DFT results

At the r2SCAN level, triclinic Sr8Ca7CuO16 (P1) shows a volume of the conventional unit cell of 497.0 Å³ and a number of atoms in the cell of 32.
At the r2SCAN level, tetragonal In4SbSe3 (I4/mmm) shows a volume of the conventional unit cell of 413.0 Å³ and a number of formula units Z of 2.
At the LDA level, tetragonal CdInGaTe4 (I-4) shows a volume of the conventional unit cell of 437.4 Å³, a number of atoms in the cell of 14 and a volume per atom of 31.24 Å³.
At the r2SCAN level, orthorhombic TiMo2 (Cmme) shows a volume of the conventional unit cell (Z = 4) of 191.9 Å³.
At the r2SCAN+U+rVV10 level, hexagonal CsMnBr3 (P6_3/mmc) shows a volume of the conventional unit cell of 321.0 Å³ and a number of formula units Z of 2.
At the r2SCAN+rVV10 level, trigonal KCaNpBr6 (P-31c) shows a volume of the conventional unit cell of 656.1 Å³, a number of atoms in the cell of 18 and a volume per atom of 36.45 Å³.
According to PET-OMat-S (machine-learned potential), tetragonal CaPb4Se5 (I4/m) has a volume of the conventional unit cell of 587.8 Å³ and a number of atoms in the cell of 20.
At the r2SCAN level, tetragonal Sc8C5F3 (P-4m2) shows a volume of the conventional unit cell (Z = 1) of 203.8 Å³.
According to rVV10, HfZr2S6 (R-3) has a volume of the conventional unit cell (hexagonal axes, 27 atoms) of 618.9 Å³.
According to Tersoff (force field), Ge3Si (P3m1) has a volume of the conventional unit cell (8 atoms) of 175.5 Å³.
According to r2SCAN+rVV10, rhombohedral BaPb3Te4 (R-3m) has a volume of the conventional unit cell (hexagonal axes, 24 atoms) of 872.6 Å³ and a volume per atom of 36.36 Å³.
At the r2SCAN+D4 level, trigonal Hg3GeS2F6 (P-3m1) shows a volume of the conventional unit cell of 218.6 Å³ and a number of formula units Z of 1.